Within DFT-r2SCAN, the (010) surface of Cu2Mo3Se4 (P-1) (slab: large) is found to have a DFT-r2SCAN OH adsorption energy of 0.382 eV.